First-principles data

formula, symmetry, functional, result
Ba₂CrO₆W, I4/mmm, r2SCAN+U, shear modulus 69.7 GPa; tensile modulus 177 GPa; negative ratio of transverse to axial strain 0.27; density ρ 7.29 g/cc; hydrostatic bulk modulus 120 GPa; universal anisotropy 0.51
K2HgPdBr6, P21/c, r2SCAN+rVV10, volume 30.9 Å^3/atom